Simulation summary

LaCoO3 (#62) by r2SCAN+U → volume of the conventional unit cell (20 atoms) 231.8 Å³
Gd3Al4CmO12 (#6) by r²SCAN → volume of the unit cell (20 atoms) 208.6 Å³, volume per atom 10.43 Å³